DFT results

When Zn₃Pr (Pnma) is calculated with DFT (r2SCAN), the superconducting transition temperature for μ* = 0.10 without 4f moments is 5.4 K and the superconducting transition temperature for μ* = 0.16 without 4f moments is 3.2 K.
When a neutral H interstitial in Hf6CN2 (P-31m) (27-atom cell) is calculated with hybrid DFT (HSE06), the density of states within about 0.4 eV of the Fermi energy is 0.489 states/eV per atom.
When a random mixed crystal of Pb₀.₅₂₄Ba₀.₄₇₆TiO₃ (P4mm) is calculated with hybrid DFT (HSE06), the theoretical band gap is 3.35 eV.
We ran r²SCAN+rVV10 on MgZrSe3 (P21/m) and found that its rms atomic displacement of magnesium per Cartesian direction at 298 K is 0.119 angstrom, its rms atomic displacement of zirconium per Cartesian direction at 298 K is 0.101 angstrom and its rms atomic displacement of selenium per Cartesian direction at 298 K is 0.099 angstrom.
We ran r²SCAN + spin-orbit coupling on Ta₂Ba₃S₈ (P2/m) and found that its magnitude of the valence-band spin splitting is 0.00 meV, its spin-splitting parameter α of the valence band is 0.00 eV Å, its spin-splitting energy ΔE (CB) is 0.00 meV and its conduction-band spin-splitting constant α is 0.00 eV Å.
We ran OFR2 on Pt₇Co₂ (P-31m) and found that its theoretical band gap is 0.00 eV.
We ran DFT (r2SCAN) on RuPdO₄ (P2₁/c) and found that its maximum local spin magnetic moment μ_spin within a sphere is 0.88 μ_B and its energy of the lowest competing magnetic order relative to the lowest altermagnetic order is -15 meV per magnetic atom.
We ran DFT (r2SCAN) on Mg3IrIn3Ge2 (P-62m) and found that its magnesium electric field gradient (V_zz) is -1.40 ×10²¹ V/m², its EFG asymmetry parameter η at the Mg site is 0.20, its magnitude of the Mg quadrupole coupling constant is 6.73 MHz, its highest zero-field quadrupole resonance frequency of the Mg nuclei is 2.00 MHz, its indium electric field gradient (V_zz) is 8.19 ×10²¹ V/m² and its EFG asymmetry parameter η at the In site is 0.73.